Calculated properties

hybrid DFT (HSE06) run on FeNiSnTi (space group F-43m, cubic) finished: calculated energy gap = 0.00 eV
optB88-vdW run on Ag3CaGa (space group I4mm, tetragonal), on the lattice of SrAg3Ga finished: calculated energy gap = 0.00 eV